Simulation summary

Sr6YMn0.25Sc0.75(BO3)6 in P-1, random alloy by HSE06 → calculated band gap Eg 3.00 eV
CsRb3Zn2Sn2 in Pm by r2SCAN → average volume per atom 40.8 Å³/atom
K3(B12H12)I in R-3m by r2SCAN → most intense Raman peak 2606 1/cm, percentage of the total Raman spectral area in the strongest line 28, Raman efficiency of the strongest peak 230 ×10⁻⁹ per cm per sr, Raman efficiency summed over all modes 820 ×10⁻⁹ per cm per sr, average electronic permittivity εel 2.92
La2Pd4AuAs3 in P-4m2 by r2SCAN → principal EFG component Vzz at the La site -0.39 ×10²¹ V/m², magnitude of CQ(La) 1.94 MHz, highest pure quadrupole resonance frequency of lanthanum 0.407 MHz
2H-moly disulfide in P6_3/mmc, C-W pair (C_S–W_Mo) by HSE06 (remark: shallow levels aren't counted) → maximum stable charge 0 e, lowest stable charge state q_min -1 e
Er2Ge2O7 in P41212, Er vacancy, in the growth that favours it most by r2SCAN with HSE06 band edges → energy of formation for net charge +1 with the electron chemical potential at the VBM 5.19 eV, energy of formation for net charge -1 with the electron chemical potential at the VBM 8.16 eV, energy of formation for net charge -2 with the electron chemical potential at the VBM 10.08 eV, energy of formation for net charge -3 with the electron chemical potential at the VBM 12.97 eV
AgBi3S5 in C2/m by r2SCAN + SOC (remark: The undoped crystal's own electrons and holes change the coefficient by 10 μV/K or more up to 10¹⁹ per cm³ at 600 K and up to 10²⁰ at 900 K, and the second set's often at heavier doping and lower temperature too. Those values, of which some even have their sign reversed, hang on the gap, and on giving electrons and holes the same relaxation time. r2SCAN usually makes a gap too narrow) → intrinsic conductivity per unit relaxation time (σ/τ) along the best-conducting principal axis at room temperature 0.0043 ×10¹⁸ per Ω m s, intrinsic conductivity per unit relaxation time (σ/τ) along the best-conducting principal axis at T = 600 K 0.34 ×10¹⁸ per Ω m s, intrinsic conductivity per unit relaxation time (σ/τ) along the best-conducting principal axis at T = 900 K 1.9 ×10¹⁸ per Ω m s, intrinsic conductivity per relaxation time σ/τ at room temperature along the second most conductive axis 0.0019 ×10¹⁸ per Ω m s, intrinsic conductivity per relaxation time σ/τ at 600 K along the second most conductive axis 0.15 ×10¹⁸ per Ω m s, intrinsic conductivity per relaxation time σ/τ at 900 K along the second most conductive axis 0.91 ×10¹⁸ per Ω m s
AgGeF5 in C2/c, free holes by HSE06 + SOC (remark: The holes are so heavy that they may hop rather than move in bands, which the calculation assumes) → (PF/τ)_max (300 K) 3.3 ×10¹⁰ W/(m K² s), (PF/τ)_max (600 K) 2.6 ×10¹⁰ W/(m K² s), (PF/τ)_max (900 K) 2.2 ×10¹⁰ W/(m K² s)